First-principles data

HSE06 gives CrS2IO8 [C2/m] a computed band gap E_g of 3.0 eV.

r2SCAN+rVV10 gives Ca3SbP [Pnma, #62] (300 K) an upper cut-off frequency enclosing 50% of the integrated spectral thermal conductivity κ(ω) of 80 cm⁻¹ and an upper cut-off frequency enclosing 90% of the integrated spectral thermal conductivity κ(ω) of 238 cm⁻¹.

r2SCAN and r2SCAN+rVV10 predicts that AgIn3Se5 [P1, #1] has an electronic dielectric constant of 7.53, an ionic dielectric constant of 3.38, a real part of the refractive index of 2.74, a linear birefringence of 0.070, a sub-bandgap reflectance of 0.217 and an electronic polarizability α_e of 41.1 Å³ per formula unit.

r2SCAN gives SrY5Zn6 [Cmmm, #65] a formation energy per atom of -0.3 eV atom⁻¹.

r2SCAN+rVV10 gives Y2P [P-3m1, #164] a formation energy per atom of -1.2 eV atom⁻¹.

r2SCAN+rVV10 with HSE06 band edges gives the Cd(10-11)/AlSb(110) contact (remark: this method failed a lab check: a barrier's change between two metals on one substrate) a barrier height Φ_Bn of 1.00 eV and a barrier height Φ_Bp of 0.550 eV.

r2SCAN gives Sr2MgCrN4 [Pmmn] an α_e of 1.94, a polaron binding energy E_pol (electron) of 106 meV, an electron polaron effective mass of 1.7 m0, a hole Fröhlich coupling constant of 2.51, a binding energy of the hole polaron of 136 meV and a h⁺ polaron eff. mass of 2.9 m0.

r2SCAN gives V2MoB4 [Immm] a CIELAB lightness L* of 78, a CIELAB a* of 0.00, a CIELAB yellow-blue coordinate b* of 3 and a CIELAB chroma of 3.

PBEsol gives Ta2Cu [Fmmm] a lowest optical-branch frequency at the BZ center (negative for an imaginary mode) of 87.81 cm⁻¹.

r2SCAN+SOC gives holes in MgBeS2 [I-42d] a thermoelectric power at 900 K and a carrier density of 1e+18 cm⁻³ of 782 μV/K, a thermoelectric power at 900 K and a carrier density of 1e+19 cm⁻³ of 584 μV/K, a thermoelectric power at 900 K and a carrier density of 1e+20 cm⁻³ of 387 μV/K and a thermoelectric power at 900 K and a carrier density of 1e+21 cm⁻³ of 199 μV/K.

r2SCAN predicts that Mg/amorphous Al2O3 (remark: a learned potential made the glass) has a Φ_m of the separated electrode of 3.620 eV.

HSE06 gives InGaO2 [R-3m] a computed E_g^SOC of 0.06 eV and a computed minimum direct band gap with spin-orbit coupling of 0.36 eV.

PBEsol gives Co2Ti3O8 [C2/m, #12] a volume of 10 Å^3/atom.

r2SCAN gives TiZn [P4/mmm, #123] (remark: metallic, and in good metals electrons carry most of the heat) a Wiedemann–Franz electronic thermal conductivity at room temperature of 31 W/mK, a Pugh ratio (K/G) of 1.75, a longitudinal wave speed c_L of 5.77 km s⁻¹, a speed of sound (transverse waves) of 3.29 km s⁻¹, a Debye velocity of 3.65 km s⁻¹, a θ_Debye of 437 K and a κ_L,min of 1.1 W/mK.

r2SCAN predicts that Sc3Hf3FeBi2 [P-62m] has a volume of 23 Å^3/atom.

HSE06 predicts that RbInS2 [C2/c, #15] has a computed lowest direct bandgap of 3.22 eV.

r2SCAN+D3(BJ) gives a free-standing 2D crystal of V2MoS6 [C2/m, #12] (1-layer) a cleavage energy of 0.5 J m-2.

HSE06 predicts that a pair made of a B atom occupying a Si lattice site and an As atom occupying a Si lattice site in alpha-quartz silica has a binding energy of the complex for (As(Si)–B(Si))^+1 formed from As(Si)^+1 + B(Si)^0 (> 0 is attractive) of 0.25 eV and a binding energy of the complex for (As(Si)–B(Si))^0 formed from As(Si)^+1 + B(Si)^-1 (> 0 is attractive) of 1.42 eV.

HSE06 gives MgSn3O4 [P4mm] (at 1 GPa) a computed lowest direct band-gap energy E_dir of 2.395 eV.

r2SCAN predicts that magnesite (MgCO3) [R-3c] (at 600 K) has an a-axis lattice thermal conductivity of 8.2 W/mK, a lattice thermal conductivity along [010] of 8.2 W/mK and a c-axis phonon thermal conductivity k_ph of 8.0 W/mK.

r2SCAN+SOC predicts that hole-type charge carriers in ordered Hg0.8Cd0.2Te0.2Se0.8 [I-4m2, #119] (remark: The undoped crystal's own electrons and holes change the coefficient by 10 μV/K or more up to 10¹⁹ per cm³ at 300 K, up to 10²⁰ at 600 K and up to 10²⁰ at 900 K, and the second set's often at heavier doping and lower temperature too. Those values, of which some even have their sign reversed, hang on the gap, and on giving electrons and holes the same relaxation time. r2SCAN can close a real gap) has a peak relaxation-time-normalized power factor at room temperature of 4.3 ×10¹⁰ W/(m K² s), a peak relaxation-time-normalized power factor at 600 K of 14 ×10¹⁰ W/(m K² s) and a peak relaxation-time-normalized power factor at 900 K of 28 ×10¹⁰ W/(m K² s).

r2SCAN+D4 predicts that Hf2C [R-3m, #166] has an elastic shear modulus of 58 GPa and a tensile modulus of 154 GPa.

HSE06 predicts that BaIn2Ge2 [I4/mmm, #139] has a computed band gap E_g of 0.0 eV.

r2SCAN predicts that Pb3HfO8 [P-421m, #113] has a computed lowest direct bandgap of 0.50 eV.

r2SCAN+rVV10 gives Cs2AuH [Cmcm] a shortest Au–Au bond length of 2.91 angstrom and a distance between the nearest cesium and hydrogen atoms of 3.05 angstrom.

PBEsol gives Ti2Nb2V3Zn5 [P-6m2, #187] a theoretical density of 7.27 g/cm^3, an E_hull (compound itself excluded from the hull) of 13 meV per atom and a density of states at the Fermi energy of 0.86 per eV per atom.

r2SCAN with HSE06 band edges gives interstitial V in Ba3(VO)2(PO4)4 [P-1] (remark: further charges may be stable) a charge-state transition level (+2/+1) referenced to the VBM of 2.29 eV and a charge-state transition level (+2/+1) under the CBM of 0.93 eV.

r2SCAN predicts that Pd4AuZn3 [P4/mmm, #123] has an elastic shear modulus of 51.5 GPa, a tensile modulus of 140 GPa, a Poisson's ratio σ of 0.36, a theoretical density of 11.7 g/cm^3, a bulk modulus (K) of 161 GPa and an A^U of 1.2.

r2SCAN+U predicts that Ag3CuO4 [C2/c, #15] has a net magnetic moment μ of 0.0 Bohr magnetons per atom.

r2SCAN+rVV10 predicts that Pb2P2Se6 (lead hexaselenohypodiphosphate) [P21/c, #14] has a distance between the nearest phosphorus and selenium atoms of 2.19 angstrom and a distance between the nearest lead and selenium atoms of 3.10 angstrom.

r2SCAN, against HSE06's band edges gives an O interstitial defect in In4SnSe4 [Pa-3, #205] a donor CTL below the CB minimum of 1.32 eV and a distance of the deepest charge transition level from the closer band edge of 0.30 eV.

r2SCAN predicts that TaNiRuZn [I-4m2, #119] has an electric field gradient (EFG) V_zz at tantalum nuclei of -1.83 ×10²¹ V/m², a Ta-site field-gradient asymmetry parameter of 0.00, an unsigned quadrupole coupling constant (QCC) of Ta of 140 MHz, a highest Ta NQR frequency of 30.1 MHz, an electric field gradient (EFG) V_zz at nickel nuclei of -0.24 ×10²¹ V/m² and a Ni-site field-gradient asymmetry parameter of 0.00.